First-principles data

Task: estimate the r2SCAN result for Hf3Fe8Sn in R3m.
Answer: elastic constant C<sub>11</sub> 283 GPa, elastic constant C<sub>12</sub> 100 GPa, elastic constant C<sub>13</sub> 88.1 GPa, elastic constant C<sub>33</sub> 289 GPa, elastic constant C<sub>44</sub> 79.6 GPa and elastic constant C<sub>14</sub> -14.5 GPa

Task: estimate the r2SCAN + SOC result for mobile electrons in AgGaTeSe in Cc, no. 9 (remark: The undoped crystal's own electrons and holes change the coefficient by 10 μV/K or more up to 10¹⁸ per cm³ at 900 K, and the second set's often at heavier doping and lower temperature too. Those values hang on the gap, and on giving electrons and holes the same relaxation time. r2SCAN usually makes a gap too narrow. HSE06 gives these bands a gap of 1.20 eV).
Answer: S at carrier concentration 1e+18 cm⁻³ and T = 600 K -287 uV/K and S at carrier concentration 1e+19 cm⁻³ and T = 600 K -122 uV/K

Q: What does PET-OMAD-S (machine-learned potential) give for TaHfSi in Fmmm (remark: without LO-TO splitting)?
A: The highest phonon wavenumber at q = 0 (without LO–TO splitting) is 376 cm^-1.

Q: What does r2SCAN give for Rb<sub>2</sub>K<sub>6</sub>Au<sub>2</sub>O in P-31m, no. 162?
A: The 5d-projected local density of states at the Fermi level per eV per gold atom is 0.006 and the 2p-projected local density of states at the Fermi level per eV per oxygen atom is 0.11.

Task: estimate the r2SCAN result for CuPdS<sub>2</sub> in C2/m, no. 12.
Answer: volume 17.6 Å3/atom

Q: What does r2SCAN+rVV10 give for Y<sub>2</sub>ScSe<sub>4</sub> in Imma, no. 74?
A: The CIELAB lightness L* is 51, the a* coordinate in CIELAB color space is -3, the b* coordinate in CIELAB colour space is -15 and the CIELAB chroma is 15.

Task: estimate the HSE06 result for vanadium dioxide in P4/nmm, no. 129.
Answer: formation energy from the elements -2.51 eV/atom
As measured, VO2 (monoclinic, P21/c) has a formation enthalpy of -713.8 kJ/mol (298 K).

Task: estimate the r2SCAN result for Hf3TiN4 in R-3m.
Answer: u<sub>rms</sub> of Hf along c at 298 K 0.054 Å, Hf RMS displacement ⊥ c at 298 K 0.052 Å, u<sub>rms</sub> of Ti along c at 298 K 0.061 Å, Ti RMS displacement ⊥ c at 298 K 0.067 Å, u<sub>rms</sub> of N along c at 298 K 0.060 Å and N RMS displacement ⊥ c at 298 K 0.060 Å

Q: What does r2SCAN give for VFe2Rh in P4/mmm?
A: The shear modulus μ is 54.2 GPa, the Young's modulus (Y) is 148 GPa, the Poisson's ratio is 0.36, the mass density is 8.60 g/cm^3, the bulk modulus is 179 GPa and the universal anisotropy index (5G_V/G<sub>R</sub> + K<sub>V</sub>/K<sub>R</sub> − 6) is 2.6.

Q: What does r2SCAN give for Co<sub>3</sub>Rh<sub>2</sub>Pt<sub>2</sub> in C2/m, no. 12?
A: The bulk modulus K is 223 GPa.

Task: estimate the r2SCAN + SOC result for LuAsSe in Pnma, no. 62 (remark: The undoped crystal's own electrons and holes change the coefficient by 10 μV/K or more up to 10¹⁹ per cm³ at 300 K, up to 10²⁰ at 600 K and up to 10²⁰ at 900 K, and the second set's often at heavier doping and lower temperature too. Those values, of which some even have their sign reversed, hang on the gap, and on giving electrons and holes the same relaxation time. r2SCAN usually makes a gap too narrow).
Answer: ratio of electrical conductivity to relaxation time at room temperature without doping 3.0 ×10¹⁸ per Ω m s, ratio of electrical conductivity to relaxation time at 600 K without doping 11 ×10¹⁸ per Ω m s and ratio of electrical conductivity to relaxation time at 900 K without doping 23 ×10¹⁸ per Ω m s

Task: estimate the r2SCAN result for calcium oxide in P6<sub>3</sub>/mmc, no. 194.
Answer: effective mass of conduction electrons within the a–b plane 0.75 m_e and m<sub>e</sub>*[001] 0.61 m_e
When CaO (phase not stated) is measured, the electron mass is 0.68 m_e (700 to 800 K, polaron, Hall mobility) and the electron mass is 0.5 m_e (700 K, Hall mobility).

Q: What does r2SCAN with HSE06 band edges give for Se on P's site in marcasite-type RuP2 in Pnnm (in the growth that favours it most) (remark: further charges may be stable)?
A: The ΔH<sub>f</sub> (E<sub>F</sub> = E<sub>VBM</sub> + E<sub>g</sub>/2) is 0.35 eV.

Q: What does r2SCAN give for Ba<sub>2</sub>AmSnO<sub>6</sub> in Fm-3m, no. 225?
A: The magnetic moment is 0.50 Bohr magnetons per atom.

Q: What does a dielectric-dependent hybrid + SOC give for the β-AlGaO3/β-Ga1.25Al0.75O3 heterojunction, strained to β-Ga1.25Al0.75O3 (010)?
A: The conduction band offset of β-Ga1.25Al0.75O3 with respect to β-AlGaO3 is -0.334 eV, the theoretical band gap E<sub>g</sub> of β-AlGaO<sub>3</sub> is 6.34 eV and the theoretical band gap E<sub>g</sub> of β-Ga1.25Al0.75O3 is 5.97 eV.

Q: What does r2SCAN+rVV10 give for C<sub>12</sub>H<sub>16</sub>AuNS in P-1, no. 2?
A: The shear modulus μ is 5.4 GPa, the Young's modulus (Y) is 13.9 GPa, the Poisson's ratio is 0.29, the mass density is 2.25 g/cm^3, the bulk modulus is 10.7 GPa and the universal anisotropy index (5G_V/G<sub>R</sub> + K<sub>V</sub>/K<sub>R</sub> − 6) is 4.0.